First-principles data

a-SiN₁.₃₃₃, Pt-for-Si substitution by HSE06 (remark: this method failed its lab check in oxides; a learned potential made the glass; the carrier often lies away from the defect) => standard deviation over sites of the transition level above valence band (+1/0) 0.31 eV, standard deviation over sites of the transition level above valence band (+1/-1) 0.30 eV
a-Nb₂O₅, Cu interstitial by HSE06 (remark: this method failed its lab check; a learned potential made the glass; the carrier often lies away from the defect) => standard deviation over sites of the transition level above valence band (+1/0) 0.14 eV, standard deviation over sites of the transition level above valence band (+1/-1) 0.19 eV